DFT results

We ran r2SCAN meta-GGA on monoclinic Cu₂BaH₄ (Cc) and found that its density of states effective mass for electrons is 1.2 m_e, its NC (300 K) is 3.3e+19 cm⁻³, its energy difference between the first and second conduction bands is 0.12 eV, its hole effective mass mp* is 1.1 m_e, its valence-band density-of-states effective mass is 2.0 m_e and its VB effective density of states at 300 K is 7.1e+19 cm⁻³.
We ran r2SCAN+rVV10 on orthorhombic Bi₂ScCs₃ (Ibam) and found that its density of states effective mass for electrons is 0.39 m_e, its NC (300 K) is 6.1e+18 cm⁻³, its energy difference between the first and second conduction bands is 0.39 eV, its hole effective mass mp* is 0.64 m_e, its valence-band density-of-states effective mass is 1.1 m_e and its VB effective density of states at 300 K is 2.9e+19 cm⁻³.
When trigonal Tc₂CaBaO₈ (P3̄m1) is calculated with r2SCAN meta-GGA, the density of states effective mass for electrons is 7.0 m_e, the NC (300 K) is 4.7e+20 cm⁻³, the energy distance to the next-lowest conduction band with the same spin orientation is 0.39 eV, the hole effective mass mp* is 8.8 m_e, the valence-band density-of-states effective mass is 13 m_e and the VB effective density of states at 300 K is 1.2e+21 cm⁻³.
When tetragonal HgSbF₆ (P4₂/mcm) is calculated with r2SCAN meta-GGA, the density of states effective mass for electrons is 1.3 m_e, the NC (300 K) is 3.9e+19 cm⁻³, the energy distance to the next-lowest conduction band with the same spin orientation is 0.00 eV, the hole effective mass mp* is 3.8 m_e, the valence-band density-of-states effective mass is 4.0 m_e and the VB effective density of states at 300 K is 2e+20 cm⁻³.